Calculated properties

r²SCAN+rVV10 run on C15H18ClF2NO (C2) finished: effective hole mass 14° away from the [101] direction = 9.9 mₑ
N12 run on Cu2Si (copper silicide) (P-62m) finished: volume = 12.2 Å^3/atom
HSE06 hybrid DFT run on Na2GeOsO6 (P1) finished: magnitude of the largest Os magnetic moment within atomic spheres = 0.85 Bohr magnetons, magnitude of the largest O magnetic moment within atomic spheres = 0.12 Bohr magnetons
r2SCAN meta-GGA run on CrRbP2S7 (C2) finished: maximum local spin magnetic moment μ_spin within a sphere = 2.73 Bohr magnetons
r²SCAN with HSE06 band edges run on Ca3Ge2P4 (P21/c), point defect Si_{P}, atomic position 4e: 0.49, 0.2, 0.77 finished: ZPL energy for electron capture by the 0 charge state = 0.90 eV, relaxation energy E_rel (electron capture, initial charge 0) = 0.20 eV, avg. phonon energy (e⁻ capture at q = 0) = 30 meV, Huang–Rhys factor (lower bound) for electron capture in the 0 charge state = 6.7, configuration-coordinate crossing-point barrier for electron capture by the 0 charge state = 0.63 eV, emission peak energy for radiative electron capture in charge state 0 = 0.71 eV
r2SCAN meta-GGA run on Ca3ReN3 (calcium rhenium nitride) (Cmcm) finished: spin polarization of the current (negative for minority spin) = 0.00 %, smallest principal value of the plasma frequency tensor = 1.56 eV, plasma frequency maximized over polarization directions = 1.65 eV, ρλ = 47.2 10⁻¹⁶ Ω m², ρλ along the best axis = 39.1 10⁻¹⁶ Ω m², ρ0λ along the worst transport axis = 54.6 10⁻¹⁶ Ω m²
r²SCAN+rVV10 run on CaMnO3(010) [Pnma]/ZnSnF6(01-12) [R-3] interface finished: work of separation = 0.87 J/m², minimum interfacial distance = 1.87 Å, dipole-induced potential shift at the interface = -1.74 eV
an optimally tuned hybrid with spin-orbit coupling run on Hg2AgBS4 (Pmn21) finished: theoretical energy band gap = 1.77 eV
r²SCAN+U+rVV10 run on KNaCoCl4 (potassium sodium cobalt chloride) (P21/m) finished: Vzz(K) = -1.16 ×10²¹ V/m², EFG asymmetry parameter η at the K site = 0.39, unsigned quadrupole coupling constant (QCC) of K = 1.69 MHz, maximum potassium nuclear quadrupole resonance (NQR) frequency = 0.865 MHz, Vzz(Na) = 0.43 ×10²¹ V/m², EFG asymmetry parameter η at the Na site = 0.97
HSE06 hybrid DFT run on MgScZnNi (F-43m) (remark: without LO-TO splitting) finished: highest phonon wavenumber at q = 0 (without LO–TO splitting) = 273 1/cm
r2SCAN meta-GGA run on Y2RhGa3 (P63/mmc) finished: L* value = 76, a* = 1, CIE b* = 3, C* = 4
r²SCAN+rVV10 run on Fe(SO4)2 (C2/m), (11-2) surface, ending in O over O (out of SO), S (out of SO), O, O, O, O (out of SO), Fe, S (out of SO) and O finished: mean in-plane tensile surface stress = 0.2 N/m